{"compound": "monoclinic LiAcC₂N₄", "space_group": "P2₁/m, No. 11", "method": "r2SCAN", "electron density of states mass [m_e]": 1.3, "effective density of conduction states at 300 K [per cm³]": 3.9e+19, "distance to the next conduction band [eV]": 0.26, "hole mass [m_e]": 2.2, "hole density of states mass [m_e]": 2.1, "effective density of valence states at 300 K [per cm³]": 7.8e+19}